r²SCAN gives ZrLaB glass (atomic ratio Zr:La:B = 67:14:19) (remark: a learned potential made the glass; not converged) a thermopower at 300 K of 1.2 μV/K.

r²SCAN gives Ti7B3 glass (remark: a learned potential made the glass; not converged) a thermopower at 300 K of 0.9 μV/K.